[DFT-r2SCAN] Sr3GeO5 (No. 108): unit cell volume (36 atoms) = 533.2 Å³
[DFT-r2SCAN] Cu5Pd (No. 189): unit cell volume (6 atoms) = 72.67 Å³
[revPBE+D3] AlCe3 (No. 194): unit cell volume = 187.7 Å³, number of atoms in the cell = 8
[LAK] boron subphosphide (No. 166): unit cell volume (hexagonal axes, Z = 6) = 370.0 Å³
[DFT-r2SCAN] Pd3BiO6 (No. 65): unit cell volume = 248.0 Å³, number of atoms in the cell = 20, volume per atom = 12.40 Å³
[DFT-r2SCAN] β-NaFeO2-type lithium gallium selenide: unit cell volume = 375.2 Å³, number of formula units Z = 4, volume per atom = 23.45 Å³
[DFT-HSE06] Y3GaN4 (No. 44): unit cell volume (Z = 2) = 252.4 Å³
[revTPSS] ω-tantalum: unit cell volume (3 atoms) = 54.22 Å³
[PBEsol+D3(BJ)] InNaTe2 (No. 115): unit cell volume (Z = 1) = 143.4 Å³
[DFT-PBE] Ti3Sr2BaO9 (No. 164): unit cell volume = 187.5 Å³, number of formula units Z = 1
[DFT-HSE06] GeO2 (C2/m): unit cell volume (Z = 24) = 1574 Å³
[DFT-r2SCAN] La6Cu5Au (Immm): unit cell volume (24 atoms) = 594.0 Å³